First-principles data

compound, symmetry, functional, remark, total spin moment [μB/formula unit]
Mo2 Nb7, Immm, r2SCAN meta-GGA, -, 0.00
K1 S2 U1, R3̄m, r²SCAN+rVV10, -, 3.0
Cd2 Na2 O1 Te2, I4/mmm, r2SCAN meta-GGA, -, 0.00
Sc2Ru3Si, P63/mmc, r2SCAN meta-GGA, -, 1.82
LiVF4, I41/a, DFT (PBEsol), another spin order may be lower, 2.00
Al1 Bi2 Cr1 O6, R3, B3PW91, other calculations of this phase find no net moment, 3.0
Cr2 F11 Na1 O1 W2, C2, r²SCAN+U, -, 0.00
ThCr2Si2-type SrCo₂Si₂, I4/mmm, r²SCAN+rVV10, -, 0.00
Bi2 Lu1 Te3 U3, P6₃/mcm, r²SCAN+rVV10, -, 9.6
CuPt-ordered InGaSb₂, R3m, r²SCAN+rVV10, -, 0.00
CrSeI, I41md, r²SCAN+rVV10, -, 3.0
Li4RuOsO7, P1, r2SCAN meta-GGA, -, 0.00
KNa2VO4, I-42m, r2SCAN meta-GGA, -, 0.00
AuBe2, Fd-3m, r2SCAN meta-GGA, -, 0.00
O6 Ra4 Ti1, R3̄c, r2SCAN meta-GGA, -, 0.00
Co2 Hf1 Zr3, Fd3̄m, DFT (PBE), -, 0.00
B12 H12 Li2, Fm3̄, r2SCAN meta-GGA, -, 0.00
Fe3 Ir3 Ni1, Cmcm, TM, -, 0.00
Ag1 Te1 Tl1, P4/nmm, r2SCAN meta-GGA, -, 0.00
TaBeB, P42mc, r2SCAN meta-GGA, -, 0.00
Hg1 S2 Zn1, P4̄m2, HSE06+D3, -, 0.00
Ce1 O5 Ti2, Pmmn, HSE06 hybrid DFT, -, 0.00
Nb1 Te4 Ti2, C2/m, DFT (PBEsol), another spin order may be lower, 0.60
α-GaPO4, P3121, r2SCAN meta-GGA, -, 0.00